DFT (r2SCAN) predicts that orthorhombic chromium diarsenide (CrAs2) [No. 34] (at a pressure of 10 GPa) has a net magnetization of 0.0 μB per atom.

DFT (r2SCAN) gives orthorhombic Fe3 Ni13 [No. 38] a net magnetization of 1.1 μB per atom.

DFT (r2SCAN) gives orthorhombic Ge2 O5 Sr1 [No. 64] a net magnetization of 0.0 μB per atom.

r²SCAN+rVV10 predicts that Fe3AlGe2 [Cmmm] has a net magnetization of 1.0 μB per atom.

r²SCAN+rVV10 predicts that triclinic Cr1 O6 Pd2 [No. 2] has a net magnetization of 0.2 μB per atom.

hybrid DFT (HSE06) gives orthorhombic Hf11 N24 Zr7 [No. 38] a net magnetization of 0.0 μB per atom.

LAK gives tetragonal Pt3 Ru1 Si4 V2 [No. 115] (at a pressure of 15 GPa) a net magnetization of 0.3 μB per atom.

r²SCAN+rVV10 gives Li3AmBr6 [C2] a net magnetization of 0.6 μB per atom.

DFT (r2SCAN) gives cubic Fe1 Lu1 O6 Sr2 [No. 225] (biaxially strained by +1% in the (001) plane) (remark: not the ground state) a net magnetization of 0.3 μB per atom.

r²SCAN+U gives Na2CuSi4O10 [P-1] a net magnetization of 0.0 μB per atom.

r²SCAN+rVV10 gives monoclinic Ag2 Na2 Np1 Te4 [No. 12] a net magnetization of 0.0 μB per atom.

DFT (r2SCAN) gives orthorhombic Ir2 Ru3 V3 [No. 47] a net magnetization of 0.0 μB per atom.

DFT (r2SCAN) gives tetragonal In1 Nb1 V2 [No. 123] a net magnetization of 0.0 μB per atom.

DFT (r2SCAN) gives monoclinic La5 Li3 Nb2 O26 Ti6 [No. 3] a net magnetization of 0.0 μB per atom.

DFT (r2SCAN) predicts that tetragonal Co1 Cu1 Ge2 Sr1 [No. 119] (same cell size and shape as SrPdCuGe2) has a net magnetization of 0.3 μB per atom.

DFT (r2SCAN) gives orthorhombic Ga2 Ho6 Tl1 [No. 71] (remark: 4f moments left out) a net magnetization of 0.0 μB per atom.